First-principles data

CdBeS$_2$ (I$\bar{4}$2d) / G0W0@HSE06 / min. E$_g$^dir (G0W0, HSE06 start): 4.20 eV / difference between the lowest direct and fundamental band gaps (E$_{dir}$ − E$_g$) from G₀W₀ on top of HSE06: 0.00 eV
antifluorite Mg2Ge (Fm-3m), start: HSE06 / G0W0@HSE06 / min. E$_g$^dir (G0W0, HSE06 start): 1.96 eV / difference between the lowest direct and fundamental band gaps (E$_{dir}$ − E$_g$) from G₀W₀ on top of HSE06: 1.14 eV; vs observed: smallest direct gap = 1.64 eV